Calculations on pyrite-type SiN2 with DD-PBE0 yield a calculated band gap of 6.98 eV.
Calculations on B2PSb (P-4m2) with DFT-HSE06 yield a calculated band gap of 1.21 eV.